NbAsO4 (No. 4); r2SCAN meta-GGA; effective mass of holes at 6° to the a-axis 2.3 m_0; m*h,b 6.1 m_0; hole effective mass at 6 degrees from the direction perpendicular to the ab plane 6.9 m_0
germanium(II) selenide (No. 166); r2SCAN+rVV10; effective hole mass parallel to the ab plane 0.63 m_0; hole effective mass along c 0.38 m_0
Cs2UI2Cl4 (No. 139); r2SCAN+U; effective hole mass parallel to the ab plane 12 m_0; hole effective mass along c 12 m_0
Li2FeCl4 (Imma); r2SCAN+U; m*h,b 8.8 m_0
Li3V2O2(PO4)2 (No. 2); r2SCAN+U; hole effective mass along c 0.60 m_0; hole effective mass mh* at 15° from the (100) normal 16 m_0
Lu2Ti2O5Se2 (No. 139); r2SCAN meta-GGA; effective hole mass parallel to the ab plane 0.52 m_0; hole effective mass along c 10 m_0
ZnGeF4 (No. 15); r2SCAN+rVV10; mh* (⊥ ab plane) 0.58 m_0; m*h,b 1.4 m_0; mh* (∥ a) 2.2 m_0
CoPuO4(OH)2 (No. 2); r2SCAN+U; mh* (16° from b*) 1.4 m_0; hole effective mass at 15° from the c axis 3.9 m_0; effective mass of holes at 16° to the a-axis 5.8 m_0
Tl3Ce2YSe6 (No. 12); r2SCAN+rVV10; m*h,b 50 m_0
palladium diselenide (No. 14); r2SCAN+rVV10; hole effective mass mh* at 17° from the (100) normal 0.30 m_0; hole effective mass at 17° from the c axis 2.6 m_0; m*h,b 4.7 m_0
Na2ThP2 (P-3m1); r2SCAN meta-GGA; effective hole mass parallel to the ab plane 1.1 m_0; hole effective mass along c 1.5 m_0
RbTl2PaCl8 (P2/m); r2SCAN+rVV10; hole effective mass at 4° from the c axis 3.4 m_0; m*h,b 13 m_0; hole effective mass mh* at 4° from the (100) normal 26 m_0
BaSrW2O8 (No. 119); r2SCAN meta-GGA; effective hole mass parallel to the ab plane 3.4 m_0; hole effective mass along c 4.9 m_0
CdReO4Br (No. 12); r2SCAN meta-GGA; m*h,b 1.5 m_0; mh* (∥ a) 5.8 m_0
Rb2CeNp2S6 (No. 12); r2SCAN+rVV10; m*h,b 5.1 m_0; mh* (∥ a) 5.2 m_0
K2ThI4Br2 (C2/m); r2SCAN+rVV10; m*h,b 0.70 m_0; hole effective mass along c 1.4 m_0; hole effective mass along a* 16 m_0
C14H12N4PbS2 (Pc); r2SCAN+rVV10; m*h,b 2.2 m_0; hole effective mass at 12 degrees from the direction perpendicular to the ab plane 15 m_0; effective mass of holes at 12° to the a-axis 23 m_0
Na3Ni3IO8 (No. 166); r2SCAN+U; effective hole mass parallel to the ab plane 4.0 m_0
Na3Ir(NO2)6 (R-3m); r2SCAN meta-GGA; effective hole mass parallel to the ab plane 3.5 m_0; hole effective mass along c 2.0 m_0
NdCrOS2 (No. 12); r2SCAN meta-GGA; m*h,b 0.24 m_0; hole effective mass mh* at 3° from the (100) normal 0.34 m_0; hole effective mass at 3° from the c axis 4.9 m_0
fluckite CaMn(HAsO4)2·2H2O; r2SCAN+U+rVV10; hole mass 2° off [110] 46 m_0
K3B3O4(OH)4·2H2O (No. 36); r2SCAN meta-GGA; hole effective mass along c 8.7 m_0
C8H12N2O3 (No. 4); r2SCAN+rVV10; effective mass of holes at 10° to the a-axis 2.1 m_0; hole effective mass at 10 degrees from the direction perpendicular to the ab plane 4.2 m_0; m*h,b 45 m_0
IrSiS (No. 14); r2SCAN meta-GGA; hole effective mass mh* at 5° from the (100) normal 1.1 m_0; effective mass of holes in the plane normal to that direction 0.32 m_0